{"formula": "Co2Fe", "sg": "Cmcm, orthorhombic", "xc": "MACE-MPA-0 (machine-learned potential)", "volume of the conventional unit cell [Å³]": 137.4, "number of atoms in the cell": 12}
{"formula": "Ga2CuAu3", "sg": "Pmmn, orthorhombic", "xc": "GGA-PBEsol", "volume of the conventional unit cell (12 atoms) [Å³]": 192.3}
{"formula": "B1 HfC", "xc": "OFR2", "volume of the conventional unit cell (Z = 4) [Å³]": 99.36, "volume per atom [Å³]": 12.42}
{"formula": "AlGaYN3", "sg": "P2_1, monoclinic", "xc": "PET-MAD-S 1.6 (machine-learned potential)", "volume of the conventional unit cell (Z = 2) [Å³]": 153.7, "volume per atom [Å³]": 12.81}
{"formula": "CdCaNaAs", "sg": "F-43m, cubic", "xc": "HSE06", "volume of the conventional unit cell [Å³]": 393.4, "number of formula units Z": 4, "volume per atom [Å³]": 24.59}
{"formula": "MoZrN2", "sg": "P-3m1, trigonal", "xc": "r²SCAN", "volume of the conventional unit cell (Z = 1) [Å³]": 44.32}
{"formula": "Sn5Se7", "sg": "C2/m, monoclinic", "xc": "r²SCAN+rVV10", "volume of the conventional unit cell (Z = 2) [Å³]": 643.9, "volume per atom [Å³]": 26.83}
{"formula": "Hf3ScC2S2", "sg": "P3m1, trigonal", "xc": "BEEF-vdW", "volume of the conventional unit cell [Å³]": 120.5, "number of formula units Z": 1, "volume per atom [Å³]": 15.06}
{"formula": "CsHO", "sg": "Cmc2_1, orthorhombic", "xc": "GGA-PBEsol", "volume of the conventional unit cell (Z = 4) [Å³]": 209.8}
{"formula": "ordered InP0.8As0.2", "sg": "I-4m2, tetragonal", "xc": "GGA-PBE", "volume of the conventional unit cell (20 atoms) [Å³]": 540.1, "volume per atom [Å³]": 27.01}
{"formula": "IrAs3", "sg": "Im-3, cubic", "xc": "HSEsol", "volume of the conventional unit cell [Å³]": 597.1, "number of atoms in the cell": 32}
{"formula": "SiGe5", "sg": "P2_1, monoclinic", "xc": "LDA", "volume of the conventional unit cell (Z = 2) [Å³]": 232.8, "volume per atom [Å³]": 19.40}
{"formula": "Ca2H2Te", "sg": "P-3m1", "xc": "r²SCAN", "volume of the conventional unit cell [Å³]": 106.6, "number of atoms in the cell": 5}
{"formula": "Sn", "sg": "R-3m, rhombohedral", "xc": "GFN1-xTB (tight binding)", "volume of the conventional unit cell (hexagonal axes, 9 atoms) [Å³]": 180.7}
{"formula": "SnCoCuAu", "sg": "Ama2, orthorhombic", "xc": "PET-OMat-S (machine-learned potential)", "volume of the conventional unit cell (Z = 4) [Å³]": 246.8, "volume per atom [Å³]": 15.42}
{"formula": "GeSi3O8", "sg": "P-4, tetragonal", "xc": "GGA-PBE", "volume of the conventional unit cell [Å³]": 188.0, "number of formula units Z": 1, "volume per atom [Å³]": 15.67}
{"formula": "Al5Ag3Se9", "sg": "Pna2_1, orthorhombic", "xc": "r²SCAN+rVV10", "volume of the conventional unit cell (68 atoms) [Å³]": 1666}
{"formula": "cobaltite (CoAsS)", "xc": "r²SCAN", "volume of the conventional unit cell [Å³]": 172.0, "number of atoms in the cell": 12, "volume per atom [Å³]": 14.33}
{"formula": "Al2Li2Te3Se", "sg": "C2, monoclinic", "xc": "r²SCAN+rVV10", "volume of the conventional unit cell [Å³]": 445.4, "number of formula units Z": 2}
{"formula": "Ti3ZnN2", "sg": "P6_3/mmc, hexagonal", "xc": "r²SCAN", "volume of the conventional unit cell (Z = 2) [Å³]": 142.3}
{"formula": "Ga2PtLi", "sg": "Fm-3m, cubic", "xc": "SevenNet-0 (machine-learned potential)", "volume of the conventional unit cell [Å³]": 236.2, "number of formula units Z": 4}
{"formula": "V2PdS6", "sg": "C2/m, monoclinic", "xc": "r²SCAN+rVV10", "volume of the conventional unit cell [Å³]": 316.1, "number of formula units Z": 2}
{"formula": "Ga2O2(SeO3)", "sg": "P-1", "xc": "r²SCAN+rVV10", "volume of the conventional unit cell (32 atoms) [Å³]": 378.6}
{"formula": "Bi2Fe", "sg": "I4/mcm, tetragonal", "xc": "r²SCAN", "volume of the conventional unit cell (12 atoms) [Å³]": 286.8}
{"formula": "Y4AgZn", "sg": "P4/mmm", "xc": "GGA-PBEsol", "volume of the conventional unit cell (Z = 1) [Å³]": 153.2, "volume per atom [Å³]": 25.54}
{"formula": "Rb2TaNbO6", "sg": "Fm-3m", "xc": "rSCAN", "volume of the conventional unit cell (40 atoms) [Å³]": 531.7}
{"formula": "AlAgB4C4", "sg": "P2/m, monoclinic", "xc": "PET-OMAD-S (machine-learned potential)", "volume of the conventional unit cell (Z = 1) [Å³]": 94.46, "volume per atom [Å³]": 9.446}
{"formula": "SrEuBi4", "sg": "Amm2", "xc": "r²SCAN+rVV10", "volume of the conventional unit cell [Å³]": 387.8, "number of formula units Z": 2, "volume per atom [Å³]": 32.32}
{"formula": "Mo5N4", "sg": "P6_3/mmc, hexagonal", "xc": "r²SCAN", "volume of the conventional unit cell (18 atoms) [Å³]": 192.4}
{"formula": "Nb3NaO8", "sg": "C2/c, monoclinic", "xc": "MACE-MPA-0 (machine-learned potential)", "volume of the conventional unit cell (Z = 4) [Å³]": 619.7}
{"formula": "CuTaTi", "sg": "P4/nmm, tetragonal", "xc": "r²SCAN", "volume of the conventional unit cell (6 atoms) [Å³]": 92.82}
{"formula": "rock-salt InSb", "sg": "Fm-3m, cubic", "xc": "r²SCAN", "volume of the conventional unit cell [Å³]": 225.6, "number of atoms in the cell": 8}